Crystal & Symmetry & Functional & Result \\
\hline
sulvanite-type copper tantalum selenide & P-43m & r2SCAN & unit-cell volume 182.1 Å³; number of atoms in the cell 8 \\
AlB4P3As2 & R3m & PET-MAD-S 1.6 (machine-learned potential) & unit-cell volume (hexagonal axes, 30 atoms) 420.7 Å³ \\
Ba$_{2}$Cu$_{2}$Se$_{3}$ & P-1 & r2SCAN & unit-cell volume (Z = 4) 859.9 Å³ \\
CsTlCu2F4 & I222 & PET-MAD-S 1.6+D3(BJ) (machine-learned potential) & unit cell volume (16 atoms) 311.6 Å³; volume per atom 19.47 Å³ \\
NdZnAsO & R-3m & r2SCAN & cell volume V (hexagonal axes, Z = 6) 455.5 Å³; volume per atom 18.98 Å³ \\
Ni$_{12}$Zn$_{2}$P$_{7}$ & R-3 & r2SCAN & conventional cell volume (hexagonal axes) 769.2 Å³; number of formula units Z 3 \\
alamosite (lead metasilicate) & - & BLYP & cell volume V (60 atoms) 988.2 Å³ \\
MgTaIr$_{2}$ & Fm-3m & r2SCAN & volume of the unit cell 248.3 Å³; number of formula units Z 4; volume per atom 15.52 Å³ \\
B2 IrGa & - & r2SCAN & volume of the conventional unit cell (2 atoms) 27.72 Å³; volume per atom 13.86 Å³ \\
PbCdSn2Se4 & Pmmm & PBEsol & unit cell volume 206.6 Å³; number of formula units Z 1; volume per atom 25.82 Å³ \\
NaHg2 & Fd-3m & PBEsol & volume of the unit cell (24 atoms) 603.9 Å³; volume per atom 25.16 Å³ \\
Mg$_{2}$Zn$_{3}$S$_{5}$ & R3m & PBE & unit cell volume (hexagonal axes) 640.2 Å³; number of formula units Z 3 \\
VCuPd$_{2}$ & F222 & r2SCAN & cell volume (Z = 4) 220.0 Å³ \\
C15 CaAl2 & Fd-3m & LDA & volume of the unit cell 482.3 Å³; number of atoms in the cell 24; volume per atom 20.10 Å³ \\
Li$_{5}$RhO$_{5}$ & C2/m & r2SCAN & unit cell volume 201.5 Å³; number of formula units Z 2 \\
In$_{5}$AsP$_{2}$SO$_{2}$ & Pmm2 & MACE-MPA-0+D3(BJ) (machine-learned potential) & unit cell volume 271.1 Å³; number of formula units Z 1 \\